Computed values

orthorhombic Pb2HfSnO6 (space group No. 25) | MACE-MPA-0 (machine-learned potential) | volume of the conventional unit cell 143.9 Å³ | number of atoms in the cell 10
NiAs-type titanium(II) selenide | rVV10 | unit cell volume 71.43 Å³ | number of formula units Z 2